Simulation summary

tetragonal AlPt5Si [P4/mmm] | r²SCAN | spectral reflectance R(λ) at 450 nm 61 % | spectral reflectance R(λ) at 550 nm 58 % | spectral reflectance R(λ) at 633 nm 61 % | spectral reflectance R(λ) at 650 nm 62 %
orthorhombic AuNiRuV [Pmmm] | r²SCAN (remark: doubtful) | lowest zone-centre optic mode frequency (negative when imaginary) 102.4 cm^-1
monoclinic Cu3GeCl2F6 [C2/m] | r2SCAN+U | Cu 3d contribution to N(EF) in states per eV per Cu atom 0.57 | Ge 4s contribution to N(EF) in states per eV per Ge atom 0.002 | Ge 4p contribution to N(EF) in states per eV per Ge atom 0.003 | Cl 3p contribution to N(EF) in states per eV per Cl atom 0.22 | F 2p contribution to N(EF) in states per eV per F atom 0.026
orthorhombic NiEr2BaO5 [Immm] | r2SCAN+U | r.m.s. amplitude of vibration of barium parallel to the a axis at 298 K 0.102 Å | Ba rms displacement from equilibrium along b, ⟨u_b²⟩^(1/2), at 298 K 0.076 Å | u_rms of Ba along c at 298 K 0.084 Å | r.m.s. amplitude of vibration of erbium parallel to the a axis at 298 K 0.065 Å | Er rms displacement from equilibrium along b, ⟨u_b²⟩^(1/2), at 298 K 0.061 Å | u_rms of Er along c at 298 K 0.056 Å